[PBEsol] Sr2CaSnO (space group P4/mmm): Hill-averaged shear modulus GH = 40.71 GPa, VRH-averaged elastic modulus E = 96.84 GPa, C11 = 104.8 GPa, C12 = 20.11 GPa, C13 = 31.29 GPa, C33 = 92.88 GPa
[MACE-MPA-0 (machine-learned potential)] TiAgSn (space group P6_3/mmc): Hill-averaged shear modulus GH = 31.67 GPa, VRH-averaged elastic modulus E = 84.94 GPa, Poisson's ratio νH in the Hill approximation = 0.341, longitudinal wave speed cL in a polycrystal = 4.071 km s⁻¹, polycrystalline shear wave velocity = 2.001 km s⁻¹, ΘD (elastic) = 249.8 K
[PET-OMAD-S (machine-learned potential)] PtAg3 (space group P63/mmc), started as P63/mmc: Hill-averaged shear modulus GH = 23.50 GPa, VRH-averaged elastic modulus E = 66.37 GPa, total energy with respect to the I4/mmm structure = 166.2 meV per atom, Poisson's ratio νH in the Hill approximation = 0.412, longitudinal wave speed cL in a polycrystal = 3.598 km s⁻¹, polycrystalline shear wave velocity = 1.392 km s⁻¹
[PET-MAD-S 1.6 (machine-learned potential)] Sn2SiGe (space group Imm2): Hill-averaged shear modulus GH = 30.24 GPa, VRH-averaged elastic modulus E = 76.37 GPa, Γ-point frequency of the computational cell's topmost phonon branch = 358.6 cm-1, ΔE_mix vs. P-6m2 SnGe and P-6m2 SnSi = 3.543 meV per atom, Poisson's ratio νH in the Hill approximation = 0.263, Vickers hardness predicted by an empirical model = 4.567 GPa
[MACE-MPA-0+D3(BJ) (machine-learned potential)] In3Ga3S2Te4 (space group Cm): Hill-averaged shear modulus GH = 11.54 GPa, VRH-averaged elastic modulus E = 29.43 GPa, Poisson's ratio νH in the Hill approximation = 0.275
[PET-OMAD-S (machine-learned potential)] Ba2OTe (space group P4/nmm): Hill-averaged shear modulus GH = 16.71 GPa, VRH-averaged elastic modulus E = 43.73 GPa, C11 = 61.08 GPa, C12 = 45.59 GPa, C13 = 14.02 GPa, C33 = 74.57 GPa
[MACE-MPA-0 (machine-learned potential)] Ti4IrAl5 (space group P4/mmm): Hill-averaged shear modulus GH = 70.84 GPa, VRH-averaged elastic modulus E = 180.9 GPa, C11 = 249.2 GPa, C12 = 53.18 GPa, C13 = 115.3 GPa, C33 = 156.6 GPa
[PET-OMAD-S+D3(BJ) (machine-learned potential)] Sc6YInAl4N12 (space group Cm): Hill-averaged shear modulus GH = 46.12 GPa, VRH-averaged elastic modulus E = 125.9 GPa, Poisson's ratio νH in the Hill approximation = 0.365, longitudinal wave speed cL in a polycrystal = 7.360 km s⁻¹, polycrystalline shear wave velocity = 3.393 km s⁻¹, ΘD (elastic) = 484.7 K
[PET-OMat-S (machine-learned potential)] NbWIrCu (space group Pmm2): Hill-averaged shear modulus GH = 87.25 GPa, VRH-averaged elastic modulus E = 232.8 GPa, Poisson's ratio νH in the Hill approximation = 0.334, longitudinal wave speed cL in a polycrystal = 4.904 km s⁻¹, polycrystalline shear wave velocity = 2.447 km s⁻¹, ΘD (elastic) = 330.2 K
[PET-OMAD-S (machine-learned potential)] Ca4PS2Cl (space group I4/mmm): Hill-averaged shear modulus GH = 35.37 GPa, VRH-averaged elastic modulus E = 86.62 GPa, C11 = 127.4 GPa, C12 = 19.88 GPa, C13 = 20.29 GPa, C33 = 98.64 GPa
[PET-OMat-S (machine-learned potential)] Ti2MoZn (space group Fm-3m): Hill-averaged shear modulus GH = 34.68 GPa, VRH-averaged elastic modulus E = 96.05 GPa, C11 = 187.6 GPa, C12 = 109.8 GPa, C13 = 119.3 GPa, C33 = 178.6 GPa
[SevenNet-l3i5 (machine-learned potential)] Rb5CuO2Te (space group P4/mmm): Hill-averaged shear modulus GH = 7.77 GPa, VRH-averaged elastic modulus E = 20.46 GPa, C11 = 32.31 GPa, C12 = 8.18 GPa, C13 = 12.33 GPa, C33 = 38.24 GPa
[vdW-DF3-opt2] BaScSnF (space group P4/nmm): Hill-averaged shear modulus GH = 20.82 GPa, VRH-averaged elastic modulus E = 53.30 GPa, C11 = 76.62 GPa, C12 = 27.30 GPa, C13 = 31.48 GPa
[SevenNet-0 (machine-learned potential)] Hf4Cu4Sn2Si2As3P (space group Fmm2): Hill-averaged shear modulus GH = 33.47 GPa, VRH-averaged elastic modulus E = 92.47 GPa, Γ-point frequency of the computational cell's topmost phonon branch = 269.7 cm-1, ΔE_mix vs. P-4m2 Hf2Cu2SnSiAs2 and P-4m2 Hf2Cu2SnSiP2 = -2.887 meV per atom, Poisson's ratio νH in the Hill approximation = 0.381, longitudinal wave speed cL in a polycrystal = 4.341 km s⁻¹